Calculated properties

Q: What does r2SCAN+U give for MnRh2O4 (Fd-3m)?
A: The mean phonon frequency (Mn) is 194 cm-1, the mean phonon frequency (Rh) is 258 cm-1 and the mean phonon frequency (O) is 482 cm-1.

Task: estimate the HSE06 result for C28H32Cl2MnN8O2 (P-1, triclinic).
Answer: calculated band gap 3.9 eV

Q: What does r2SCAN+rVV10 give for C8H15NO2 (P-1, triclinic)?
A: The mean Bader charge (C) is 0.26 e, the mean Bader charge (H) is 0.11 e, the mean Bader charge (O) is -1.28 e and the mean Bader charge (N) is -1.18 e.

Task: estimate the HSE06 result for Zn2NI(001) (Pnma, orthorhombic) (d_slab = 11.8 Å).
Answer: surface electron affinity 3.9 eV

Task: estimate the r2SCAN result for TiCu3Zn4 (P4/mmm, tetragonal).
Answer: quadrupole coupling size (Zn) 5.74 MHz and highest NQR line (Zn) 1.70 MHz

Q: What does r2SCAN+rVV10 give for the cubic LaSe(100)/cubic PbSe(100) interface?
A: The shortest distance across is 3.08 Å.

Q: What does PBEsol give for GaAl3As3Sb (P3m1, trigonal) (+2.4% equibiaxial strain in (0001)) (remark: without LO-TO splitting)?
A: The top optical phonon is 353 cm-1.

Task: estimate the r2SCAN result for thortveitite-type Y2Si2O7.
Answer: lowest optical phonon at the zone centre (negative if imaginary) 111.0 cm⁻¹, mean electronic relative permittivity 3.058 and long-wavelength refractive index (mean over directions) 1.749
As measured, Y2Si2O7 (phase not stated) has a refractive index of 1.744 (at 589 nm, greatest principal value).